r²SCAN run on SrAu4Ga4 (P42/nmc) finished: volume-normalised absorption cross-section of a small spherical particle in water over 400–700 nm = 16 μm²/μm³, volume-normalised absorption cross-section of a small spherical particle in water over 700–1350 nm = 3.6 μm²/μm³
r²SCAN run on Y5ON4 (Immm) finished: volume-normalised absorption cross-section of a small spherical particle in water over 400–700 nm = 4.0 μm²/μm³, volume-normalised absorption cross-section of a small spherical particle in water over 700–1350 nm = 33 μm²/μm³
r²SCAN run on NbNiSn (P63/mmc) finished: volume-normalised absorption cross-section of a small spherical particle in water over 400–700 nm = 13 μm²/μm³, volume-normalised absorption cross-section of a small spherical particle in water over 700–1350 nm = 5.5 μm²/μm³
r²SCAN run on Y4Cu2ZnAl (R-3m) finished: volume-normalised absorption cross-section of a small spherical particle in water over 400–700 nm = 18 μm²/μm³, volume-normalised absorption cross-section of a small spherical particle in water over 700–1350 nm = 8.5 μm²/μm³
r²SCAN+rVV10 run on Sb2As (C2/m) finished: volume-normalised absorption cross-section of a small spherical particle in water over 400–700 nm = 4.8 μm²/μm³, volume-normalised absorption cross-section of a small spherical particle in water over 700–1350 nm = 1.2 μm²/μm³
r²SCAN run on SrRh12Si6 (R-3m) finished: volume-normalised absorption cross-section of a small spherical particle in water over 400–700 nm = 17 μm²/μm³, volume-normalised absorption cross-section of a small spherical particle in water over 700–1350 nm = 6.3 μm²/μm³
r²SCAN run on YAsS (I4/mmm) finished: volume-normalised absorption cross-section of a small spherical particle in water over 400–700 nm = 24 μm²/μm³, volume-normalised absorption cross-section of a small spherical particle in water over 700–1350 nm = 3.8 μm²/μm³
r²SCAN run on TbTl3 (Pm-3m) finished: volume-normalised absorption cross-section of a small spherical particle in water over 400–700 nm = 16 μm²/μm³, volume-normalised absorption cross-section of a small spherical particle in water over 700–1350 nm = 2.9 μm²/μm³
r²SCAN run on LaCuAs2 (P4/nmm) finished: volume-normalised absorption cross-section of a small spherical particle in water over 400–700 nm = 13 μm²/μm³, volume-normalised absorption cross-section of a small spherical particle in water over 700–1350 nm = 8.4 μm²/μm³
r²SCAN run on Y2AlGe2 (Immm) finished: volume-normalised absorption cross-section of a small spherical particle in water over 400–700 nm = 13 μm²/μm³, volume-normalised absorption cross-section of a small spherical particle in water over 700–1350 nm = 4.9 μm²/μm³
r²SCAN run on Pt2In2Ga (Immm) finished: volume-normalised absorption cross-section of a small spherical particle in water over 400–700 nm = 20 μm²/μm³, volume-normalised absorption cross-section of a small spherical particle in water over 700–1350 nm = 6.7 μm²/μm³
r²SCAN run on Ag2Zn3 (C2/m) finished: volume-normalised absorption cross-section of a small spherical particle in water over 400–700 nm = 14 μm²/μm³, volume-normalised absorption cross-section of a small spherical particle in water over 700–1350 nm = 2.7 μm²/μm³
r²SCAN run on BaAgGa2Ge (Imm2) finished: volume-normalised absorption cross-section of a small spherical particle in water over 400–700 nm = 13 μm²/μm³, volume-normalised absorption cross-section of a small spherical particle in water over 700–1350 nm = 6.2 μm²/μm³
r²SCAN run on Pd4GeSi3 (Pm) finished: volume-normalised absorption cross-section of a small spherical particle in water over 400–700 nm = 14 μm²/μm³, volume-normalised absorption cross-section of a small spherical particle in water over 700–1350 nm = 7.4 μm²/μm³
r²SCAN run on Ba2MgIr4Si4 (Cmcm) finished: volume-normalised absorption cross-section of a small spherical particle in water over 400–700 nm = 16 μm²/μm³, volume-normalised absorption cross-section of a small spherical particle in water over 700–1350 nm = 7.2 μm²/μm³
r²SCAN run on Sc4Pt3Au (R-3m) finished: volume-normalised absorption cross-section of a small spherical particle in water over 400–700 nm = 32 μm²/μm³, volume-normalised absorption cross-section of a small spherical particle in water over 700–1350 nm = 5.5 μm²/μm³
r²SCAN run on CaNiGaSi (R3m) finished: volume-normalised absorption cross-section of a small spherical particle in water over 400–700 nm = 23 μm²/μm³, volume-normalised absorption cross-section of a small spherical particle in water over 700–1350 nm = 10 μm²/μm³
r²SCAN+rVV10 run on CoTh2Br2 (C2/m) finished: volume-normalised absorption cross-section of a small spherical particle in water over 400–700 nm = 13 μm²/μm³, volume-normalised absorption cross-section of a small spherical particle in water over 700–1350 nm = 7.7 μm²/μm³
r²SCAN run on Ca2Ni4ZnAs3 (P-4m2) finished: volume-normalised absorption cross-section of a small spherical particle in water over 400–700 nm = 29 μm²/μm³, volume-normalised absorption cross-section of a small spherical particle in water over 700–1350 nm = 7.0 μm²/μm³
r²SCAN run on YMg2In (P4/mmm) finished: volume-normalised absorption cross-section of a small spherical particle in water over 400–700 nm = 19 μm²/μm³, volume-normalised absorption cross-section of a small spherical particle in water over 700–1350 nm = 6.9 μm²/μm³
r²SCAN run on Ag2InGa (R-3m) finished: volume-normalised absorption cross-section of a small spherical particle in water over 400–700 nm = 7.7 μm²/μm³, volume-normalised absorption cross-section of a small spherical particle in water over 700–1350 nm = 2.6 μm²/μm³
r²SCAN run on CaAu2GaAl (I-4m2) finished: volume-normalised absorption cross-section of a small spherical particle in water over 400–700 nm = 25 μm²/μm³, volume-normalised absorption cross-section of a small spherical particle in water over 700–1350 nm = 4.1 μm²/μm³
r²SCAN run on Mg6ZnGa (Amm2) finished: volume-normalised absorption cross-section of a small spherical particle in water over 400–700 nm = 5.0 μm²/μm³, volume-normalised absorption cross-section of a small spherical particle in water over 700–1350 nm = 1.5 μm²/μm³
r²SCAN run on Nb3Al3C (Fd-3m) finished: volume-normalised absorption cross-section of a small spherical particle in water over 400–700 nm = 11 μm²/μm³, volume-normalised absorption cross-section of a small spherical particle in water over 700–1350 nm = 4.2 μm²/μm³